Computed values

Task: estimate the r2SCAN result for NdHo3S6 in P21/m.
Answer: electronic dielectric constant 6.36, ε_ion 9.26, refractive index (RI) 2.52, birefringence δ 0.043, reflectivity below the band gap 0.187 and electronic polarizability 35.8 Å³ per formula unit